Computed values

| compound | symmetry | case | theory | remark | result | measured |
|---|---|---|---|---|---|---|
| 6H-rubidium trifluorozincate | - | conduction-band electrons | HSE06+SOC | - | Seebeck coefficient α for a doping density of 1e+18/cm³ at 300 K -392 μV/K; Seebeck coefficient α for a doping density of 1e+19/cm³ at 300 K -200 μV/K; Seebeck coefficient α for a doping density of 1e+20/cm³ at 300 K -64 μV/K | - |
| zinc-blende Si0.5Sn0.5 | - | +1.5% (111) biaxial strain | r2SCAN | - | lattice parameter a 6.063 Å; ρ 4.376 g/cm3; average nearest-neighbour interatomic distance 2.608 Å; shortest Si nearest-neighbour distance 2.608 Å; distance from Si to its farthest first-shell neighbor 2.631 Å; (111) out-of-plane strain -0.625 % | - |
| Ba6TeSe3S2 | C2/m | - | r2SCAN+SOC | - | spin splitting ΔEVB 0.00 meV; linear spin-splitting coefficient for holes 0.00 eV Å; conduction band spin-splitting energy 0.00 meV; conduction-band spin-splitting constant α 0.00 eV Å | - |
| α-titanium | - | - | r2SCAN | - | elastic constant C11 190 GPa; elastic constant C12 87.2 GPa; elastic constant C13 76.4 GPa; elastic constant C33 198 GPa; elastic constant C44 52.2 GPa | C11 = 162.4 GPa (single crystal), C12 = 90 GPa (α (hcp), single crystal, 298 K), C13 = 69 GPa (hcp, single crystal, 298 K), C33 = 189.4 GPa (hcp, single crystal, 73 K), C44 = 46.7 GPa (hcp) |
| S1 Se1 W1 | Pm, #6 | 2D sheet, 1 ML | r2SCAN+D3(BJ) | - | cleaving energy 0.5 J/m2 | - |
| B1 Sb1 Ta2 | P63/mmc, #194 | - | r2SCAN | - | electric field gradient asymmetry η at the antimony nucleus 0.00; unsigned quadrupole coupling constant (QCC) of Sb 143 MHz; highest-frequency Sb NQR line 43.0 MHz | - |
| Ti2PoO6 | Pnma | - | r2SCANh | - | calculated Eg 3.7 eV | - |
| Eu3 In1 O1 | Pm-3m, #221 | - | r2SCAN | - | ρ 7.61 g/cm3; energy above the convex hull of competing phases -35 meV per atom; atomisation energy per atom 3.88 eV atom⁻¹; electronic density of states at the Fermi level N(EF) 1.55 per eV per atom | - |
| Br6 Os1 Pb1 | C2/c, #15 | - | r2SCAN+rVV10 | - | convex hull distance ΔE_hull 6 meV per atom; atomisation energy per atom 3.10 eV atom⁻¹; ρ 6.32 g/cm3; E_form (SOC) -0.496 eV atom⁻¹ | - |
| Ca4PNSe | Cmcm | - | HSE06+SOC | - | a-axis electrical conductivity per relaxation time σ/τ of the undoped material at 900 K 0.00017 ×10¹⁸ per Ω m s; σb/τ (undoped, 900 K) 6.3e-05 ×10¹⁸ per Ω m s; σc/τ (undoped, 900 K) 0.00017 ×10¹⁸ per Ω m s | - |
| Hf1 S3 Se1 Zr1 | Pm, #6 | -1% strain applied along the [001] axis | HSE06+D3 | - | average volume per atom 24 Å3/atom | - |
| manganese thiophosphate | P-31m, #162 | - | r2SCAN+rVV10 | - | convex hull distance ΔE_hull 0.0 meV per atom; atomisation energy per atom 3.92 eV atom⁻¹; ρ 2.95 g/cm3 | - |
| F8 La2 Ra1 | C2/m, #12 | - | r2SCAN | - | effective mass of holes at 6° to the a-axis 0.96 m_0; hole effective mass mh* at 6° from the (001) normal 12 m_0; mh* (∥ b) 48 m_0 | - |
| O9 Sr3 W2 | C2/c, #15 | point defect V_W | r2SCAN with HSE06 band edges | further charges may be stable | number of unpaired electrons (q = -1) 1; number of unpaired electrons (q = -2) 0.00; number of unpaired electrons (q = -4) 0.00; number of unpaired electrons (q = -6) 0.00 | - |
| BiI3(01-12) [R-3] with an YGe3(010) [Cmcm] overlayer | - | - | r2SCAN+rVV10 | - | shortest interfacial contact distance 3.08 Å | - |
| Ac1 O4 P1 | P21/c, #14 | - | r2SCAN | - | nearest-neighbour P–O distance 1.53 Å; nearest-neighbour Ac–O distance 2.56 Å | - |
| aluminium molybdate | Pbcn, #60 | point defect H_i | DD-RSH-CAM | - | donor level (1+/0) above Ev 4.86 eV; donor level (1+/0) below Ec 2.61 eV; acceptor level (0/1-) above Ev 7.15 eV; acceptor level (0/1-) below Ec 0.32 eV | - |
| Ca2 Ni1 Pt4 Sn3 | P-4m2, #115 | - | r2SCAN | - | unsigned quadrupole coupling constant (QCC) of Ni 14.1 MHz; highest-frequency Ni NQR line 7.05 MHz | - |
| PbFCl-type praseodymium oxide chloride | - | T = 600 K | r2SCAN | - | cubic-to-harmonic force ratio in percent at classical thermal displacements 20; four-phonon percentage of the total scattering rate of heat-carrying phonons 16; Wigner coherence term as a percentage of total κL 7 | - |
| Pt1 Se7 Ta2 | C2/m, #12 | - | r2SCAN+rVV10 | - | energy of exfoliation 22.4 meV/Å^2; E_exf (no vdW term) 4.43 meV/Å^2 | - |
| Al3 Mn2 Si2 | Cm, #8 | - | r2SCAN | - | ρ × λ (worst axis) 73.9 ×10⁻¹⁶ Ω m² | - |
| Br5 I1 Rb2 U1 | Cm, #8 | - | r2SCAN+U | - | opposite-spin valence band edge below the VBM 0.58 eV; opposite-spin CBM relative to the overall CBM 1.04 eV | - |
| LiTlUSe3 | Cmcm | - | r2SCAN+rVV10 | - | E_f -1.2 eV atom⁻¹ | - |
| Be5 Mg1 S2 Te4 | P3m1, #156 | -3% strain applied along the [0001] axis | CHGNet 0.3.0+D3(BJ) (machine-learned potential) | - | lowest optical-branch frequency at the BZ center (negative for an imaginary mode) 14.83 cm-1 | - |